Q: What does r2SCAN+rVV10 give for Tl3BiPu3Se8 (space group R-3m)?
A: The mean Bader charge (Tl) is 0.58 e, the mean Bader charge (Bi) is 1.15 e, the mean Bader charge (Pu) is 1.76 e and the mean Bader charge (Se) is -1.02 e.

Q: What does DFT-r2SCAN give for Ga2CoMg (space group No. 14)?
A: The mean Bader charge (Mg) is 1.58 e, the mean Bader charge (Co) is -1.01 e and the mean Bader charge (Ga) is -0.29 e.

Q: What does r2SCAN+rVV10 give for Pd3MnBa2Sb4 (space group No. 115)?
A: The mean Bader charge (Ba) is 1.28 e, the mean Bader charge (Mn) is 0.64 e, the mean Bader charge (Pd) is -0.65 e and the mean Bader charge (Sb) is -0.31 e.

Task: estimate the DFT-r2SCAN result for Sn12Au4Sr (space group No. 204).
Answer: mean Bader charge (Sr) 1.43 e, mean Bader charge (Au) -1.04 e and mean Bader charge (Sn) 0.23 e

Task: estimate the r2SCAN+rVV10 result for C11H11ClN2O (space group No. 4).
Answer: mean Bader charge (C) 0.23 e, mean Bader charge (H) 0.14 e, mean Bader charge (O) -1.25 e, mean Bader charge (N) -1.28 e and mean Bader charge (Cl) -0.25 e

Q: What does DFT-r2SCAN give for Ba3Cu4Ga2 (space group C2/m)?
A: The mean Bader charge (Ba) is 1.13 e, the mean Bader charge (Cu) is -0.61 e and the mean Bader charge (Ga) is -0.48 e.

Q: What does DFT-r2SCAN give for Zr2AuGa2 (space group C2/m)?
A: The mean Bader charge (Zr) is 1.45 e, the mean Bader charge (Au) is -1.50 e and the mean Bader charge (Ga) is -0.70 e.

Task: estimate the DFT-r2SCAN result for ScY4S7 (space group No. 8).
Answer: mean Bader charge (Y) 1.99 e, mean Bader charge (Sc) 1.81 e and mean Bader charge (S) -1.40 e

Task: estimate the r2SCAN+rVV10 result for PuAcTl2S4 (space group No. 10).
Answer: mean Bader charge (Tl) 0.59 e, mean Bader charge (Ac) 2.04 e, mean Bader charge (Pu) 1.83 e and mean Bader charge (S) -1.26 e

Q: What does DFT-r2SCAN give for Ga2PtRh (space group No. 123)?
A: The mean Bader charge (Rh) is -0.50 e, the mean Bader charge (Pt) is -0.95 e and the mean Bader charge (Ga) is 0.73 e.

Task: estimate the DFT-r2SCAN result for CaZrNi2As2 (space group P63/mmc).
Answer: mean Bader charge (Ca) 1.42 e, mean Bader charge (Zr) 1.71 e, mean Bader charge (Ni) -0.48 e and mean Bader charge (As) -1.09 e

Task: estimate the r2SCAN+U result for IrSc2CoO8 (space group No. 65).
Answer: mean Bader charge (Co) 1.75 e, mean Bader charge (Sc) 2.13 e, mean Bader charge (Ir) 2.46 e and mean Bader charge (O) -1.06 e

Task: estimate the DFT-r2SCAN result for Pt2Pb4Sb2O13 (space group No. 44).
Answer: mean Bader charge (Pb) 1.38 e, mean Bader charge (Pt) 1.68 e, mean Bader charge (Sb) 3.05 e and mean Bader charge (O) -1.15 e

Q: What does DFT-r2SCAN give for SrRhAgP (space group P4/nmm)?
A: The mean Bader charge (Sr) is 1.36 e, the mean Bader charge (Rh) is -0.23 e, the mean Bader charge (Ag) is -0.47 e and the mean Bader charge (P) is -0.66 e.

Task: estimate the r2SCAN+rVV10 result for Al2SrCl8 (space group No. 13).
Answer: mean Bader charge (Sr) 1.66 e, mean Bader charge (Al) 2.46 e and mean Bader charge (Cl) -0.82 e

Q: What does r2SCAN+rVV10 give for C4H6MnN6O3 (space group P21/c)?
A: The mean Bader charge (Mn) is 1.61 e, the mean Bader charge (C) is 1.79 e, the mean Bader charge (O) is -1.25 e, the mean Bader charge (N) is -1.46 e and the mean Bader charge (H) is 0.63 e.

Q: What does DFT-r2SCAN give for Mg6Co2In (space group Immm)?
A: The mean Bader charge (Mg) is 1.39 e, the mean Bader charge (Co) is -2.85 e and the mean Bader charge (In) is -2.65 e.

Q: What does r2SCAN+rVV10 give for RbTl2AuO2 (space group Pnnm)?
A: The mean Bader charge (Rb) is 0.82 e, the mean Bader charge (Tl) is 0.57 e, the mean Bader charge (Au) is 0.25 e and the mean Bader charge (O) is -1.11 e.

Task: estimate the DFT-r2SCAN result for SnAl2Ta5 (space group No. 69).
Answer: mean Bader charge (Ta) 0.21 e, mean Bader charge (Al) -0.04 e and mean Bader charge (Sn) -0.96 e

Task: estimate the DFT-r2SCAN result for GaIrMg4 (space group No. 140).
Answer: mean Bader charge (Mg) 1.36 e, mean Bader charge (Ir) -3.78 e and mean Bader charge (Ga) -1.66 e

Q: What does DFT-r2SCAN give for WCo3Ni4 (space group I4/mmm)?
A: The mean Bader charge (W) is 0.78 e, the mean Bader charge (Co) is 0.03 e and the mean Bader charge (Ni) is -0.22 e.

Task: estimate the DFT-r2SCAN result for Hf3InF15 (space group No. 167).
Answer: mean Bader charge (In) 2.26 e, mean Bader charge (Hf) 2.98 e and mean Bader charge (F) -0.75 e

Q: What does DFT-r2SCAN give for Y4Ba3O9 (space group No. 155)?
A: The mean Bader charge (Ba) is 1.53 e, the mean Bader charge (Y) is 2.16 e and the mean Bader charge (O) is -1.47 e.

Q: What does r2SCAN+rVV10 give for C9H12N4O (space group No. 2)?
A: The mean Bader charge (C) is 0.48 e, the mean Bader charge (H) is 0.11 e, the mean Bader charge (O) is -1.27 e and the mean Bader charge (N) is -1.10 e.